Computed values

1. In5GaN6 [P3m1]: DFT-LDA unit cell volume (12 atoms) 175.2 Å³
2. SnZr₃Ge₄ [P4̄3m, no. 215]: MACE-MPA-0 (machine-learned potential) unit cell volume (Z = 1) 236.0 Å³
3. Y₂CI₂ [R3̄m, no. 166]: r2SCAN+rVV10 unit cell volume (hexagonal axes) 404.1 Å³, number of atoms in the cell 15
4. LiAlO2 [C2/c]: HSE06 hybrid DFT unit cell volume 249.0 Å³, number of atoms in the cell 32
5. Ta₆CuP₂ [P6̄2m, no. 189]: PET-MAD-S 1.6 (machine-learned potential) unit cell volume 142.3 Å³, number of formula units Z 1
6. Cu2NI [I-4m2]: PET-OMAD-S (machine-learned potential) unit cell volume (Z = 2) 154.6 Å³
7. Al₃NPAs [P3m1, no. 156]: DFT (PBE) unit cell volume 107.9 Å³, number of formula units Z 1, volume per atom 17.98 Å³
8. Ge₂Bi₂Te₅ [Cm, no. 8]: PET-OMat-S (machine-learned potential) unit cell volume (18 atoms) 615.7 Å³, volume per atom 34.20 Å³